DFT results

Ba3BiN2 (#63) was studied in r2SCAN+rVV10 shifted to the HSE06 gap, where its calculated excess of the optical onset over the energy gap equals 0.32 eV, its optical absorption edge at 10 μm⁻¹ (direct transitions only) equals 1.64 eV, its α_dir(589 nm) equals 15 per μm and its theoretical maximum power conversion efficiency of a 0.5 μm thick solar cell from direct absorption equals 23.3 %.

Within r2SCAN shifted to the HSE06 gap, LiSr2Co2N3 (#15) is found to have a calculated excess of the optical onset over the energy gap of 0.11 eV, an optical absorption edge at 10 μm⁻¹ (direct transitions only) of 2.27 eV, an α_dir(589 nm) of 3.6 per μm and a theoretical maximum power conversion efficiency of a 0.5 μm thick solar cell from direct absorption of 20.6 %.

Within r2SCAN+rVV10 shifted to the HSE06 gap, NiN2Se2 (#12) is found to have a calculated excess of the optical onset over the energy gap of 0.68 eV, an optical absorption edge at 10 μm⁻¹ (direct transitions only) of 1.20 eV, an α_dir(589 nm) of 63 per μm and a theoretical maximum power conversion efficiency of a 0.5 μm thick solar cell from direct absorption of 8.5 %.

YAc3P2N6 (#164) was studied in r2SCAN shifted to the HSE06 gap, where its calculated excess of the optical onset over the energy gap equals 0.35 eV, its optical absorption edge at 10 μm⁻¹ (direct transitions only) equals 2.90 eV, its α_dir(589 nm) equals 0.00 per μm and its theoretical maximum power conversion efficiency of a 0.5 μm thick solar cell from direct absorption equals 12.8 %.

Within r2SCAN+rVV10 shifted to the HSE06 gap, SeS2 (C2) is found to have a calculated excess of the optical onset over the energy gap of 0.37 eV, an optical absorption edge at 10 μm⁻¹ (direct transitions only) of 2.91 eV, an α_dir(589 nm) of 0.00 per μm and a theoretical maximum power conversion efficiency of a 0.5 μm thick solar cell from direct absorption of 7.3 %.

Ag3PS3 (#15) was studied in r2SCAN shifted to the HSE06 gap, where its calculated excess of the optical onset over the energy gap equals 0.37 eV, its optical absorption edge at 10 μm⁻¹ (direct transitions only) equals 3.11 eV, its α_dir(589 nm) equals 0.00 per μm and its theoretical maximum power conversion efficiency of a 0.5 μm thick solar cell from direct absorption equals 6.5 %.

Within r2SCAN shifted to the HSE06 gap, Cm5Nb2O12 (C2/m) is found to have a calculated excess of the optical onset over the energy gap of 0.22 eV, an optical absorption edge at 10 μm⁻¹ (direct transitions only) of 1.91 eV, an α_dir(589 nm) of 0.14 per μm and a theoretical maximum power conversion efficiency of a 0.5 μm thick solar cell from direct absorption of 11.5 %.

Within r2SCAN+rVV10 shifted to the HSE06 gap, Sr8AsP3Br4 (#166) is found to have a calculated excess of the optical onset over the energy gap of 0.16 eV, an optical absorption edge at 10 μm⁻¹ (direct transitions only) of 2.63 eV, an α_dir(589 nm) of 0.00 per μm and a theoretical maximum power conversion efficiency of a 0.5 μm thick solar cell from direct absorption of 16.1 %.